Simulation summary

When tetragonal PtAu2Al intermetallic (I-4m2, #119) is calculated with EAM (force field), the volume of the unit cell is 128.6 Å³ and the number of atoms in the cell is 8.

When rhombohedral La5As4Bi (R-3m, #166) is calculated with PBEsol, the volume of the unit cell (hexagonal axes) is 891.6 Å³ and the number of formula units Z is 3.

We ran r2SCAN on monoclinic aluminum gallium oxide (AlGa3O4) (C2, #5) and found that its cell volume V is 212.2 Å³ and its number of formula units Z is 2.

We ran r2SCAN+D3(BJ)-ATM on cubic aluminium niobate (F-43m, #216) and found that its unit cell volume (24 atoms) is 564.6 Å³.

When triclinic Zr8TaW intermetallic (P-1, #2) is calculated with r2SCAN, the conventional cell volume (10 atoms) is 218.9 Å³.

When trigonal magnesium beryllium arsenide (MgBe2As2) (P-3m1, #164) is calculated with r2SCAN, the volume of the unit cell is 79.30 Å³ and the number of formula units Z is 1.

We ran PBEsol on monoclinic potassium lanthanum zirconium oxide (KLaZr2O6) (C2/m, #12) and found that its cell volume V is 373.8 Å³, its number of atoms in the cell is 20 and its volume per atom is 18.69 Å³.

We ran r2SCAN+rVV10 on orthorhombic titanium arsenide (Ti5As3) (Pnma, #62) and found that its unit cell volume (Z = 4) is 506.9 Å³.

When Ga3Al2P3Sb2 (Imm2) is calculated with MACE-MPA-0 (machine-learned potential), the conventional cell volume (20 atoms) is 477.3 Å³.

When monoclinic Y2In2SeS5 (Cm, #8) is calculated with HSE06+D3, the cell volume V is 521.8 Å³ and the number of formula units Z is 2.

We ran r2SCAN on tetragonal RbKSc2As2O (I4mm, #107) and found that its volume of the conventional unit cell is 335.5 Å³ and its number of formula units Z is 2.

We ran r2SCAN+rVV10 on Cs2SnSe3 (C2/m) and found that its volume of the unit cell (Z = 4) is 943.0 Å³.